First-principles data

formula & space group & functional & result \\
\hline
Ta4VMo & P4/mmm, no. 123 & r²SCAN & cell volume V (6 atoms) 100.9 Å³ \\
SrCaSc2O5 & Pnma, no. 62 & r²SCAN & cell volume V 470.5 Å³; number of formula units Z 4 \\